Task: estimate the DFT (r2SCAN) result for monoclinic CoAgGe (P21/m, no. 11).
Answer: unit-cell volume 1143 Å³, number of formula units Z 26 and volume per atom 14.66 Å³

Q: What does rigid-ion Morse (force field) give for monoclinic Mg8TiSi3O16 (Pm, no. 6)?
A: The unit-cell volume is 303.0 Å³ and the number of formula units Z is 1.

Task: estimate the DFT (r2SCAN) result for ScRh2Sn (Fm-3m).
Answer: unit-cell volume (Z = 4) 263.0 Å³

Q: What does DFT (r2SCAN) give for hexagonal Ti3Ta3N5 (P63mc, no. 186)?
A: The unit-cell volume (Z = 2) is 236.3 Å³.

Task: estimate the rev-vdW-DF2 result for monoclinic NO3Cl (P21, no. 4).
Answer: unit-cell volume (10 atoms) 169.7 Å³

Q: What does DFT (r2SCAN) give for KNpO4 (Cmmm)?
A: The unit-cell volume (12 atoms) is 212.3 Å³ and the volume per atom is 17.69 Å³.

Task: estimate the r²SCAN+rVV10 result for tetragonal Li2TeO4 (P4122, no. 91).
Answer: unit-cell volume (Z = 4) 298.5 Å³

Task: estimate the DFT (r2SCAN) result for KAlSeS (C2).
Answer: unit-cell volume (Z = 4) 512.8 Å³ and volume per atom 32.05 Å³